[r2SCAN] orthorhombic TiBi2O5 in Cmc2_1: depth of the self-trapped electron's level = 0.89 eV, electron self-trapping energy = 0.14 eV, depth of the level of an electron self-trapped on Bi = 0.00 eV